[GGA-PBEsol] Mn2CrGeS6 (space group R3): unit cell volume (hexagonal axes) = 468.8 Å³, number of formula units Z = 3
[r²SCAN] ScGa6AlN8 (space group P-42m): conventional cell volume (16 atoms) = 185.7 Å³
[HSE06+D3] InSBr (space group Pmn21): unit cell volume = 183.8 Å³, number of atoms in the cell = 6
[r²SCAN] tetragonal Mg2TiO4: unit cell volume = 299.0 Å³, number of atoms in the cell = 28
[GGA-PBE] MnNiPt (space group Pmma): unit cell volume (Z = 4) = 160.4 Å³
[GGA-PBEsol] Hf2WAl3 (space group R-3m): cell volume (hexagonal axes) = 309.7 Å³, number of formula units Z = 3, volume per atom = 17.21 Å³
[PET-OMat-S (machine-learned potential)] YAl4N5 (space group I4/mmm): unit cell volume = 201.6 Å³, number of formula units Z = 2
[r²SCAN] BaLaFe8 (space group P4/mmm): volume of the unit cell = 177.7 Å³, number of atoms in the cell = 10